Calculated properties

Compound & Space group & Theory & Result \\
\hline
C4H6CuN8 & P21/c & r2SCAN+rVV10 & mean local plus induced spin moment per Cu atom 1 μ_B \\
FeOF & Pnma & DFT (r2SCAN) & mean local plus induced spin moment per Fe atom 4.69 μ_B \\
O$_2$RhSr & Cmcm & DFT (r2SCAN) & mean local plus induced spin moment per Rh atom 0.40 μ_B \\
CrTiF6 & P-1 & r2SCAN+U & mean local plus induced spin moment per Cr atom 3 μ_B; mean local plus induced spin moment per Ti atom 1 μ_B \\
La$_5$MnO$_{16}$Os$_3$ & P$\bar{1}$ & DFT (r2SCAN) & mean local plus induced spin moment per Mn atom 4.73 μ_B \\
Pt$_2$VW & Cmmm & DFT (r2SCAN) & mean local plus induced spin moment per V atom 1 μ_B \\
SrBiCoRuO6 & Pc & DFT (r2SCAN) & mean local plus induced spin moment per Co atom 2.97 μ_B; mean local plus induced spin moment per Ru atom 2.79 μ_B \\
F$_{11}$Hf$_2$NaV & C2/m & r2SCAN+U & mean local plus induced spin moment per V atom 3 μ_B \\
Br$_4$CoKNa & P2$_1$/m & r2SCAN+U+rVV10 & mean local plus induced spin moment per Co atom 3 μ_B \\
CuHPO$_3$·2H$_2$O & P2$_1$/c & r2SCAN+rVV10 & mean local plus induced spin moment per Cu atom 1 μ_B \\
O$_8$Ra$_2$Si$_2$V & P4bm & r2SCAN+U & mean local plus induced spin moment per V atom 1 μ_B \\
RbKCrO3 & P-1 & r2SCAN+U & mean local plus induced spin moment per Cr atom 2 μ_B \\